DFT results

Crystal & Symmetry & Method & Stiffness coefficient c$_{11}$ [GPa] & Stiffness coefficient c$_{12}$ [GPa] & Stiffness coefficient c$_{13}$ [GPa] & Stiffness coefficient c$_{33}$ [GPa] & Stiffness coefficient c$_{44}$ [GPa] \\
\hline
Hf2BiP & P63/mmc & r2SCAN meta-GGA & 184 & 75.9 & 90.8 & 204 & 105 \\